Calculated properties

| formula | symmetry | system | theory | remark | result |
|---|---|---|---|---|---|
| a-Si0.71B0.21Ca0.08O1.32N0.33 | - | - | r2SCAN+rVV10 | a learned potential made the glass | harmonic lattice specific heat C_V at 100 K 0.257 J/(g K); harmonic lattice specific heat C_V at 150 K 0.408 J/(g K); harmonic lattice specific heat C_V at 200 K 0.538 J/(g K); harmonic lattice specific heat C_V at 250 K 0.650 J/(g K); harmonic lattice specific heat C_V at 300 K 0.745 J/(g K); harmonic lattice specific heat C_V at 400 K 0.892 J/(g K) |
| CaFeRhC2 | I-4m2 | - | DFT-r2SCAN | - | iron 3d occupation number per atom 6.7; barycentre of the filled part of the Fe 3d band referenced to the Fermi energy -2.44 eV; rhodium 4d occupation number per atom 7.7; barycentre of the filled part of the Rh 4d band referenced to the Fermi energy -4.36 eV; carbon 2p occupation number per atom 3.4; barycentre of the filled part of the C 2p band referenced to the Fermi energy -4.57 eV |
| Na9FeMo6O24 | R-3 | - | r2SCAN+U shifted to the HSE06 gap | - | photon energy hν at the 1 per micron onset of direct absorption 4.30 eV; calculated excess of the optical onset over the energy gap 0.26 eV; photon energy hν at the 10 per micron onset of direct absorption 4.90 eV; absorption coefficient at 589 nm from direct transitions 0.00 per μm; ideal solar cell efficiency for a 0.5 μm thick absorber with direct absorption only 0.0 % |
| KAmSe4 | P4/nbm | at T = 300 K | r2SCAN+rVV10 | - | median speed of heat-carrying phonons along the lowest-κ direction 1.1 km/s; median τ of heat-carrying phonons along the direction of lowest κ 13 ps |
| ordered Mg0.875Cd0.0625Zn0.0625O | Pmmm | CB electrons | HSE06 + spin-orbit coupling | - | thermoelectric power at 900 K and a carrier density of 1e+18 cm⁻³ -502 μV/K; thermoelectric power at 900 K and a carrier density of 1e+19 cm⁻³ -306 μV/K; thermoelectric power at 900 K and a carrier density of 1e+20 cm⁻³ -131 μV/K |
| C5H10 | P21/c | - | r2SCAN+rVV10 | - | modulus of rigidity 6.4 GPa; tensile modulus 15.8 GPa; Poisson ratio 0.23; density ρ 1.07 g cm⁻³; hydrostatic bulk modulus 9.8 GPa; universal anisotropic index 0.50 |
| SrHfTe3 | C2/m | - | r2SCAN+rVV10 | - | electron effective mass m_e* along the b direction 0.44 m_0; electron effective mass m_e* at 11° to [101] 0.45 m_0; electron effective mass m_e* at 6° to [10−1] 1.2 m_0 |
| Bi2LaAlO6 | R3 | - | DFT-PBEsol | - | mean atomic volume 14.2 Å3/atom |
| RbK6O2 | Ibam | - | r2SCAN+rVV10 | - | mean atomic volume 53.0 Å3/atom |
| CoFe3(PO4)4 | Pm | - | r2SCAN+U | - | VB effective density of states at 300 K 3.3e+20 per cm³; splitting between the top valence band and the next same-spin band 0.06 eV; absolute energy difference between the majority- and minority-spin VBMs 0.12 eV |
| V4GaGeN2 | P-6m2 | - | DFT-r2SCAN | - | heat of formation -0.83 eV/atom |
| C4H6O2N2 | Pc | - | r2SCAN+rVV10 | - | n-type DOS effective mass 4.5 m_0; conduction band effective density of states N_c at 300 K 2.4e+20 per cm³; ΔE to next CB 0.00 eV; hole mass 3.9 m_0; density-of-states mass m_d* for holes 4.4 m_0; VB effective density of states at 300 K 2.3e+20 per cm³ |
| W3MoSe4S4 | P-6m2 | at 600 K | r2SCAN+rVV10 | - | a-axis lattice thermal conductivity 46 W/mK; lattice thermal conductivity along [010] 46 W/mK; lattice thermal conductivity along the c axis 0.57 W/mK |
| Ba3ZrTi2O9 | Amm2 | P = 6 GPa | r2SCAN-L | - | m_e* 0.68 m_0 |
| PbCo2V2O8 | I41cd | - | r2SCAN+U | - | modulus of rigidity 46.8 GPa; tensile modulus 120 GPa; Poisson ratio 0.28; density ρ 5.68 g cm⁻³; hydrostatic bulk modulus 90.1 GPa; universal anisotropic index 0.01 |
| Ruddlesden–Popper NaNdTiO4 | P4/nmm | Nd_{Na} center | DD-RSH-CAM | further charges may be stable; The perfect crystal gains by a distortion that a defect or a carrier set off in another calculation, so it is probably unstable at 0 K, and these numbers are for the undistorted form; 4f levels left out | ε(+2/+1) − E_v 5.07 eV |
| ordered Sr0.75Ca0.25CuO2 | Pmmm | - | DFT-r2SCAN | - | m_h* along b 0.32 m_0; c-axis hole mass m_h,c 0.33 m_0 |
| cubic MgPd(110) with a tetragonal Mo2B(101) overlayer | - | - | r2SCAN+rVV10 | - | W_sep 3.11 J/m²; smallest cross-interface atomic separation 2.43 angstrom; contact potential difference (CPD) -0.06 eV |
| BaCu3Rh4O12 | Im-3 | - | r2SCAN+U | - | m(Cu) 0.65 Bohr magnetons; m(Rh) 0.48 Bohr magnetons; m(O) 0.22 Bohr magnetons |
| Ag4Zn5 | I4/mmm | - | DFT-r2SCAN | - | electric field gradient V_zz at Ag 1.07 ×10²¹ V/m²; asymmetry parameter of the electric field gradient at Ag 0.96 |
| HfZr3Al8 | P3m1 | - | DFT-r2SCAN | - | electric field gradient V_zz at Hf -3.05 ×10²¹ V/m²; asymmetry parameter of the electric field gradient at Hf 0.00; unsigned quadrupole coupling constant (QCC) of Hf 249 MHz; highest zero-field quadrupole resonance frequency of the Hf nuclei 53.3 MHz |
| C2H5N5 | P21/c | - | r2SCAN+rVV10 | - | energy separation ΔE to the next valence band 0.00 eV |
| Ni3Cu3Te | P3 | - | DFT-r2SCAN | the magnetic order is undecided | net magnetic moment μ 0.00 μ_B/atom |
| CsCl-type LaIn | - | - | DFT-r2SCAN | - | mean atomic volume 31.0 Å3/atom |